DFT results

r2SCAN run on Cr3CoRh4 (space group I4/mmm) finished: ρλ figure of merit along the worst transport axis = 22.0 ×10⁻¹⁶ Ω m²
r2SCAN run on La2PdPt4Ge3 (space group P-4m2) finished: ρλ figure of merit along the worst transport axis = 37.4 ×10⁻¹⁶ Ω m²
r2SCAN+rVV10 run on Ba2Pd (space group P63mc) finished: ρλ figure of merit along the worst transport axis = 51.3 ×10⁻¹⁶ Ω m²
r2SCAN run on La3AuIn2 (space group P4/mmm) finished: ρλ figure of merit along the worst transport axis = 20.2 ×10⁻¹⁶ Ω m², degree of transport spin polarisation = -11 %